Calculated properties

Ti8Ir2Ga (space group C2/m) was studied in DFT-PBEsol, where its conventional cell volume equals 339.2 Å³ and its number of formula units Z equals 2. Within AM05, rhombohedral CoPdOS (space group R3m) is found to have a unit cell volume (hexagonal axes, 12 atoms) of 151.0 Å³. Within DFT-PBEsol, In5AlAs5P (space group Pmm2) is found to have a cell volume of 321.3 Å³, a number of atoms in the cell of 12 and a volume per atom of 26.78 Å³. VCr2 (space group Fd-3m) was studied in DFT-HSE06, where its unit cell volume (24 atoms) equals 289.4 Å³.